DFT results

r2SCAN, from the optical spectrum predicts that ZrPtBe in No. 62 has a free-carrier plasma frequency ωp of 3.57 eV. r2SCAN+rVV10, from the optical spectrum gives Pb3BiTe2 in I4/mmm a free-carrier plasma frequency ωp of 4.22 eV. r2SCAN, from the optical spectrum predicts that NaBiMo₂O₆ in No. 225 has a free-carrier plasma frequency ωp of 3.93 eV. r2SCAN, from the optical spectrum predicts that Sc₂SbSe in No. 59 has a free-carrier plasma frequency ωp of 3.29 eV.